crystal; space group; method; result
Fe3Sn4; C2/m, monoclinic; r²SCAN; unit cell volume (Z = 2) 266.7 Å³
V15N16; P-6m2, hexagonal; r²SCAN; "unit cell volume 263.2 Å³; number of formula units Z 1; volume per atom 8.490 Å³"